According to HSE06, YPt4In in F-43m, no. 216 has a unit cell volume of 434.4 Å³ and a number of formula units Z of 4.